orthorhombic SrCuO2 (7.5 GPa) was studied in LDA+U, where its electronic density of states near the Fermi level (within about 0.2 eV) equals 0.166 states/eV per atom.

Within DFT-LDA, a (10-10)-cut slab of ScCoGe (thickness ≈ 11 Å, indices referred to the ordered cell, Y substituted for the outermost Sc) is found to have an electronic density of states near the Fermi level (within about 0.2 eV) of 0.858 states/eV per atom.

TaVSi3C5 in Cm, #8 was studied in DFT (PBEsol), where its electronic density of states near the Fermi level (within about 0.2 eV) equals 0.395 states/eV per atom, its spin polarization near EF equals 9.15 % and its maximum local spin moment equals 0.216 μB.

Within r2SCAN meta-GGA, HfRh in P4/mmm (on the lattice of TaRh) is found to have an electronic density of states near the Fermi level (within about 0.2 eV) of 0.781 states/eV per atom, an average vF of 6.282 10⁵ m/s, an arithmetic mean of the Voigt and Reuss shear moduli of 50.36 GPa, a Young's modulus E in the Hill approximation of 142.0 GPa, an elastic modulus C11 of 416.0 GPa and an elastic modulus C12 of 147.3 GPa.

LaAg2Al3 in P6/mmm (on the lattice of LaPd2Al3) was studied in DFT-LDA, where its electronic density of states near the Fermi level (within about 0.2 eV) equals 0.274 states/eV per atom.

Within DFT (PBEsol), TiV3 in P4/mmm (on the lattice of TiNb3) is found to have an electronic density of states near the Fermi level (within about 0.2 eV) of 2.278 states/eV per atom, an average vF of 2.426 10⁵ m/s, a spin polarization near EF of -3.11 % and a maximum local spin moment of 0.653 μB.

The (010) surface of Sc3CoCu2 in Cmmm (13.4 Å film) was studied in DFT (PBEsol), where its electronic density of states near the Fermi level (within about 0.2 eV) equals 0.717 states/eV per atom and its spin polarization near EF equals 1.15 %.

Within MS0, Nb3VMoC5 in Cm, #8 is found to have an electronic density of states near the Fermi level (within about 0.2 eV) of 0.436 states/eV per atom.